At the r²SCAN level, SrPd3Si (Imma) shows an energy above hull of 60 meV/atom, a cohesive energy of 4.47 eV/atom, a states at Fermi level of 0.40 per eV per atom, an unenhanced Sommerfeld coefficient of 4.75 mJ/(mol K²) and a density of 7.21 g/cm³.

According to r²SCAN, YRu (P63/mmc) has an energy above hull of 42 meV/atom, a cohesive energy of 5.49 eV/atom, a states at Fermi level of 0.39 per eV per atom, an unenhanced Sommerfeld coefficient of 1.82 mJ/(mol K²) and a density of 6.87 g/cm³.

According to PBEsol+DMFT, NbW5Ta2 (I4/mmm) has an electronic heat capacity coefficient γ of 9.168 mJ/(mol K²).

At the r²SCAN level, ScMn2Al4 (I4/mmm) shows an energy above hull of 57 meV/atom, a cohesive energy of 3.91 eV/atom, a states at Fermi level of 0.51 per eV per atom, an unenhanced Sommerfeld coefficient of 8.47 mJ/(mol K²) and a density of 3.98 g/cm³.

At the r²SCAN level, NiSn (P63/mmc) shows an energy above hull of 0.0 meV/atom, a cohesive energy of 4.17 eV/atom, a states at Fermi level of 0.48 per eV per atom, an unenhanced Sommerfeld coefficient of 2.26 mJ/(mol K²), a density of 8.67 g/cm³ and a formation energy with spin-orbit coupling of -0.207 eV/atom. Measurements on NiSn (phase not stated) find a formation enthalpy of -62.7 kJ/mol (298 K).

At the r²SCAN level, LaFeBC (P4/nmm) shows an energy above hull of 180 meV/atom, a cohesive energy of 5.79 eV/atom, a states at Fermi level of 0.31 per eV per atom, an unenhanced Sommerfeld coefficient of 2.92 mJ/(mol K²) and a density of 6.19 g/cm³.

According to r²SCAN, Mg2AuZn (Fm-3m) has an energy above hull of 46 meV/atom, a cohesive energy of 2.44 eV/atom, a states at Fermi level of 0.27 per eV per atom, an unenhanced Sommerfeld coefficient of 2.56 mJ/(mol K²), a density of 7.47 g/cm³ and a formation energy with spin-orbit coupling of -0.373 eV/atom.

At the r²SCAN level, NiRh4Cu (P4/mmm) shows an energy above hull of 64 meV/atom, a cohesive energy of 4.99 eV/atom, a states at Fermi level of 1.30 per eV per atom, an unenhanced Sommerfeld coefficient of 18.42 mJ/(mol K²) and a density of 11.36 g/cm³.

At the r²SCAN level, amorphous Ti50Cu29B21 (remark: a learned potential made the glass) shows a vibrational entropy at 300 K of 3.12 k_B per atom and a zero-point energy of 48.3 meV/atom.

According to r2SCAN+U+rVV10, RbVBr3 (P63cm) has a vibrational entropy (50 K) of 47.0 J/(mol K), a vibrational entropy (100 K) of 103.5 J/(mol K), a vibrational entropy (200 K) of 178.5 J/(mol K), a vibrational entropy (298 K) of 225.5 J/(mol K), a vibrational entropy (600 K) of 311.5 J/(mol K) and a vibrational entropy (1000 K) of 374.5 J/(mol K).

According to r²SCAN, Ru2MnSn (Fm-3m) has an energy above hull of 0.0 meV/atom, a cohesive energy of 4.99 eV/atom, a states at Fermi level of 0.61 per eV per atom, an unenhanced Sommerfeld coefficient of 5.76 mJ/(mol K²), a density of 10.44 g/cm³ and a formation energy with spin-orbit coupling of -0.217 eV/atom.

At the PBEsol+DMFT level, the BaRh2GeP (100) surface (I4mm) (4.0 Å thick film) shows an electronic heat capacity coefficient γ of 6.375 mJ/(mol K²).

According to PBEsol+DMFT, Ti2CoGa (F-43m) has an electronic heat capacity coefficient γ of 42.96 mJ/(mol K²).

According to r²SCAN, Au4Zn3 (Im-3m) has an energy above hull of 36 meV/atom, a cohesive energy of 2.76 eV/atom, a states at Fermi level of 0.29 per eV per atom, an unenhanced Sommerfeld coefficient of 4.76 mJ/(mol K²), a density of 13.77 g/cm³ and a formation energy with spin-orbit coupling of -0.172 eV/atom.

According to PBEsol+DMFT, VCoGa2 (P4/mmm) has an electronic heat capacity coefficient γ of 7.352 mJ/(mol K²).

According to r2SCAN+rVV10, C8H8Cl2CoN4 (I4122) has an isochoric heat capacity (50 K) of 55 J/(mol K), an isochoric heat capacity (100 K) of 120 J/(mol K), an isochoric heat capacity (200 K) of 186 J/(mol K), an isochoric heat capacity (298 K) of 242 J/(mol K), an isochoric heat capacity (600 K) of 375 J/(mol K) and an isochoric heat capacity (1000 K) of 460 J/(mol K).

According to r²SCAN, Cu2AgAu (Fm-3m) has an energy above hull of 63 meV/atom, a cohesive energy of 3.50 eV/atom, a states at Fermi level of 0.28 per eV per atom, an unenhanced Sommerfeld coefficient of 2.60 mJ/(mol K²), a density of 12.43 g/cm³ and a formation energy with spin-orbit coupling of 0.008 eV/atom.

According to r2SCAN+rVV10, Ba2(CN2)Cl2 (C2/m) has a vibrational entropy (50 K) of 29.4 J/(mol K), a vibrational entropy (100 K) of 81.2 J/(mol K), a vibrational entropy (200 K) of 161.7 J/(mol K), a vibrational entropy (298 K) of 216.3 J/(mol K), a vibrational entropy (600 K) of 322.0 J/(mol K) and a vibrational entropy (1000 K) of 405.3 J/(mol K).

At the r2SCAN+rVV10 level, 68Nb2O5·32La2O3 glass (remark: a learned potential made the glass) shows a vibrational entropy at 300 K of 2.57 k_B per atom and a zero-point energy of 66.8 meV/atom.

At the r²SCAN level, TiVInC (P-3m1) shows an energy above hull of 5 meV/atom, a cohesive energy of 5.45 eV/atom, a states at Fermi level of 0.50 per eV per atom, an unenhanced Sommerfeld coefficient of 4.76 mJ/(mol K²) and a density of 6.62 g/cm³.

According to r²SCAN, Sc4PdAgZn2 (R-3m) has an energy above hull of 14 meV/atom, a cohesive energy of 3.74 eV/atom, a states at Fermi level of 0.64 per eV per atom, an unenhanced Sommerfeld coefficient of 12.08 mJ/(mol K²) and a density of 5.82 g/cm³.

According to r²SCAN, Ca2YAg2Al7 (R-3m) has an energy above hull of 38 meV/atom, a cohesive energy of 3.63 eV/atom, a states at Fermi level of 0.36 per eV per atom, an unenhanced Sommerfeld coefficient of 10.2 mJ/(mol K²) and a density of 4.00 g/cm³.

According to r²SCAN, FePd3 (I4/mmm) has an energy above hull of 0.0 meV/atom, a cohesive energy of 4.40 eV/atom, a states at Fermi level of 0.54 per eV per atom, an unenhanced Sommerfeld coefficient of 5.04 mJ/(mol K²) and a density of 10.82 g/cm³. Measurements on FePd3 (Pm-3m) find a Sommerfeld coefficient of 32.68 mJ/(mol K²) (atomically ordered alloy).

According to PBEsol+DMFT, NiNb (P21/m) has an electronic heat capacity coefficient γ of 6.556 mJ/(mol K²).